{"formula": "As₃B₇Sb₄", "sg": "R3", "xc": "GGA-PBEsol", "unit cell volume (hexagonal axes) [Å³]": 670.9, "number of formula units Z": 3, "volume per atom [Å³]": 15.97}
{"formula": "Ti3SSe5", "sg": "P3m1", "xc": "optPBE-vdW", "cell volume V (9 atoms) [Å³]": 202.1}
{"formula": "NiSn₄", "sg": "Ccce", "xc": "GGA-PBEsol", "cell volume V (Z = 4) [Å³]": 444.6, "volume per atom [Å³]": 22.23}
{"formula": "NbSe₅", "sg": "Cmcm", "xc": "optB86b-vdW", "unit cell volume (24 atoms) [Å³]": 594.5}
{"formula": "vacancy-ordered double perovskite rubidium hexachlorostannate", "xc": "GGA-PBEsol", "cell volume (36 atoms) [Å³]": 1027}
{"formula": "CsHI₂", "sg": "I4/mcm", "xc": "MACE-MPA-0 (machine-learned potential)", "unit cell volume (16 atoms) [Å³]": 707.4, "volume per atom [Å³]": 44.21}
{"formula": "FeO₄Ti", "sg": "I4₁md", "xc": "r²SCAN+U", "volume of the conventional unit cell [Å³]": 246.7, "number of formula units Z": 4}
{"formula": "D03 Fe₃Ga", "sg": "Fm3̄m", "xc": "rMS-RPBEl", "volume of the unit cell (16 atoms) [Å³]": 190.8}
{"formula": "Ga₂N₄Sr₃", "sg": "Pnna", "xc": "r²SCAN", "unit cell volume (Z = 4) [Å³]": 581.4}
{"formula": "B₂LaNiRh₂", "sg": "Cmmm", "xc": "r²SCAN", "cell volume [Å³]": 155.6, "number of atoms in the cell": 12}
{"formula": "Au₂HgS₃SnTe", "sg": "Cm", "xc": "rev-vdW-DF2", "volume of the unit cell [Å³]": 431.2, "number of atoms in the cell": 16}
{"formula": "rock-salt cadmium oxide", "xc": "PBE+D4", "cell volume V [Å³]": 106.8, "number of formula units Z": 4}
{"formula": "Ga₂N₃Y", "sg": "Cm", "xc": "GGA-PBEsol", "volume of the conventional unit cell [Å³]": 320.8, "number of formula units Z": 4}
{"formula": "Ga₄Ni", "sg": "I4/mmm", "xc": "GGA-PBE", "cell volume V (Z = 2) [Å³]": 175.1}
{"formula": "Bi₂Li", "sg": "I4/mmm", "xc": "r²SCAN+rVV10", "cell volume V (Z = 2) [Å³]": 154.6}
{"formula": "TaTiWMo", "sg": "F-43m", "xc": "mBEEF", "cell volume (Z = 4) [Å³]": 253.3}
{"formula": "Ca₂MgSi₃", "sg": "Pnnm", "xc": "GGA-PBEsol", "conventional cell volume [Å³]": 511.9, "number of formula units Z": 4}
{"formula": "Be₂Zn", "sg": "Fd3̄m", "xc": "GGA-PBE", "unit cell volume (24 atoms) [Å³]": 239.8}
{"formula": "As₄Ga₃In₂N", "sg": "R3m", "xc": "SevenNet-l3i5+D3(BJ) (machine-learned potential)", "unit-cell volume (hexagonal axes) [Å³]": 674.2, "number of atoms in the cell": 30, "volume per atom [Å³]": 22.47}
{"formula": "TbZrSb", "sg": "I4/mmm", "xc": "r²SCAN", "unit-cell volume [Å³]": 307.6, "number of formula units Z": 4}
{"formula": "ordered ZnGeP₁.₅Sb₀.₅", "sg": "C2", "xc": "PET-OMAD-S (machine-learned potential)", "unit cell volume [Å³]": 343.9, "number of atoms in the cell": 16}
{"formula": "PPdSr", "sg": "P6̄m2", "xc": "HSE", "unit cell volume [Å³]": 65.96, "number of atoms in the cell": 3}
{"formula": "Br₆Hg₂Sn", "sg": "C2/m", "xc": "r²SCAN+rVV10", "cell volume [Å³]": 575.5, "number of formula units Z": 2}
{"formula": "Li₃SbSe₄", "sg": "I4̄2m", "xc": "r²SCAN", "cell volume V [Å³]": 405.4, "number of atoms in the cell": 16}